Calculated properties

HSE06 run on Rb2Li2HgCdS4 [P-4m2] finished: calculated least direct gap = 2.47 eV
r2SCAN run on V4SiSe4S4 [F-43m] finished: energy above hull = 25 meV/atom, cohesive energy = 4.48 eV/atom, density = 4.39 g/cm³
HSE06 run on hexagonal La2O3, silicon–silicon complex (SiLa–SiLa) finished: binding energy (positive if they attract) (Fermi level at the host's own trapped hole's level) = 0.29 eV, binding energy (positive if they attract) (Fermi level at mid-gap) = -0.10 eV, binding energy (positive if they attract) (between neutral defects) = 0.89 eV
r2SCAN+rVV10 with HSE06 band edges run on β-GaS [P63/mmc], F on S's site, in the growth that favours it most finished: formation energy with Fermi level at valence band top (charge +1) = 0.55 eV, formation energy with Fermi level at valence band top (charge 0) = 1.76 eV, formation energy with Fermi level at valence band top (charge -1) = 3.13 eV
Boltzmann equation in r2SCAN+rVV10 run on GeSiTe3 [P-31m] (remark: without scattering by electrons; metallic, and in good metals electrons carry most of the heat; the lattice part leaves out scattering by electrons, so may be too high) finished: ratio of the best direction's lattice thermal conductivity to the worst's at 300 K by the Boltzmann equation in r2SCAN = 2.86, lattice thermal conductivity in its worst direction at 300 K by the Boltzmann equation in r2SCAN = 1.03 W/(m K)
r2SCAN run on CaCu4Al [Cmmm] finished: resistivity at 300 K = 8 μΩ cm
r2SCAN+rVV10 run on Y4Bi3Sb [P2/c] finished: electrons per atom (filled shells, Y 4d) = 1.9, electrons per atom (filled shells, Bi 6s) = 1.6, band centre from the Fermi level (filled shells, Bi 6s) = -10.83 eV, electrons per atom (filled shells, Bi 6p) = 3.9, band centre from the Fermi level (filled shells, Bi 6p) = -2.28 eV, electrons per atom (filled shells, Sb 5s) = 1.5
HSE06 run on CeCu6O8I [Fm-3m] finished: sizes of the largest moments within atomic spheres (Cu) = 0.71 μB
r2SCAN+rVV10 with HSE06 band edges run on MgCdZn2Te4 [I-42m], zinc monovacancy (VZn), growth conditions giving the lowest defect formation energy (remark: further charges may be stable) finished: formation energy with Fermi level at valence band top (charge +3) = 2.09 eV, formation energy with Fermi level at valence band top (charge +2) = 1.89 eV, formation energy with Fermi level at valence band top (charge 0) = 1.98 eV, formation energy with Fermi level at valence band top (charge -1) = 2.25 eV, formation energy with Fermi level at valence band top (charge -2) = 3.11 eV
r2SCAN run on BaBr2F8 [I-4] (remark: without LO-TO splitting) finished: highest zone-center phonon frequency = 534 cm⁻¹
r2SCAN run on Hf5BN3 [R3m] finished: volume = 13 Å³ per atom
r2SCAN+rVV10 run on (C4N4S4Cl2)(PF6) [C2/c] finished: electron mass (at 5° from [101]) = 3.0 m_e, electron mass (along b) = 20 m_e, electron mass (along [10−1]) = 26 m_e
r2SCAN run on (310) Ti4TaN5 surface [I4/m] finished: work function = 2.8 eV
r2SCAN run on Hf3ZrSn2C2 [P3m1] finished: colour CIELAB (L*) = 74, colour CIELAB (a*) = 1, colour CIELAB (b*) = -2, colour CIELAB (C*) = 2
WC run on (11-20) HgZn4SeTe4 surface [R3m], film 4.3 angstroms in thickness (remark: doubtful: it includes the strain energy of another functional's geometry) finished: surface energy = 0.3 J/m²
r2SCAN run on Pr3WO6(BO3) [P6_3] finished: largest shear thickness coupling k2 = 3.1 %, largest clamped film e31f = 0.35 C/m², largest harvesting figure = 0.95 GPa
r2SCAN run on FrSb(AsO4)2 [P-3] finished: formation energy = -1.5 eV per atom
r2SCAN+rVV10 run on tetragonal NaMgAs(001) covered by TaN(11-20) [P-62m] finished: shortest distance across = 2.33 Å
r2SCAN+U run on Cs3CaCu2F9 [C2] finished: mean Bader basin volume (Cs) = 30.1 Å³, mean Bader basin volume (Ca) = 11.7 Å³, mean Bader basin volume (Cu) = 9.8 Å³, mean Bader basin volume (F) = 14.2 Å³
r2SCAN+U run on Na3FeF6 [P21/c] finished: shear modulus = 27.3 GPa, Young's modulus = 69.9 GPa, Poisson ratio = 0.28, density = 3.22 g/cm³, hydrostatic bulk modulus = 52.4 GPa, universal anisotropy index = 0.27
r2SCAN run on Hf4V3Mn5 [Amm2] finished: resistivity times mean free path along worst axis = 32.2 ×10⁻¹⁶ Ω m², spin polarisation of current = -2 %
r2SCAN+rVV10 run on SnSb11 [P3m1] finished: shear modulus = 22.3 GPa, Young's modulus = 56.1 GPa, Poisson ratio = 0.26, density = 6.63 g/cm³, hydrostatic bulk modulus = 34.4 GPa, universal anisotropy index = 1.3
r2SCAN+rVV10 run on (110) half-Heusler MgCuSb surface finished: surface energy = 1.0 J/m²
r2SCAN+U run on Tl2MnOsO6 [Fm-3m] finished: sizes of spin moments (with spin-orbit coupling, Mn) = 4.25 μB
r2SCAN + spin-orbit coupling run on B20 RhGe (remark: The undoped crystal's own electrons and holes change the coefficient by 10 μV/K or more up to 10²¹ per cm³ at 300 K, up to 10²¹ at 600 K and up to 10²¹ at 900 K, and the second set's often at heavier doping and lower temperature too. Those values hang on the overlap, and on giving electrons and holes the same relaxation time. HSE06 gives these bands no gap) finished: undoped Seebeck coefficient (300 K) = 19 μV/K, undoped Seebeck coefficient (600 K) = 29 μV/K, undoped Seebeck coefficient (900 K) = 19 μV/K
r2SCAN+rVV10 run on RbSnS4 [P2_1/c] finished: mean electron effective mass = 2.20 electron masses
r2SCAN run on CaEu(OH)2I2 [Cm] finished: hole mass (along b) = 23 m_e
GW (G0W0@HSE06) run on AlGaS2Te [Cc] finished: calculated band gap = 3.8 eV
r2SCAN run on KLiSO4 [Pna2_1] finished: mean Bader charge (K) = 0.90 e, mean Bader charge (Li) = 0.91 e, mean Bader charge (S) = 4.09 e, mean Bader charge (O) = -1.47 e
HSE06 run on Tl8Al4Si2Te3Se11 [P1] finished: calculated band gap = 1.3 eV
PBEsol run on MgAl2Si2 [P-3m1] finished: lowest optical phonon at the zone centre (negative if imaginary) = 132.9 cm⁻¹
r2SCAN linear response, Monte Carlo run on zinc-blende CoO [F-43m] finished: Néel temperature by linear response = 55 K [experiment: CoO (phase not stated): Néel temperature 293 K (single crystal, simultaneous cubic to pseudo-tetragonal structural transition)]